With HISS, we obtain for Cu$_3$PSe$_4$ (space group P$\bar{4}$3m) a volume of the unit cell (8 atoms) of 164.8 Å³.

With r²SCAN, we obtain for TlTaS3 (space group Cmc21) a volume of the unit cell (Z = 4) of 552.2 Å³.